Simulation summary

compound; symmetry; method; imaginary part of the dielectric constant due to interband transitions at 3 eV; imaginary part of the dielectric constant due to interband transitions at 5 eV
Ga8Y3Zn3; Immm; r²SCAN; 22; 7.0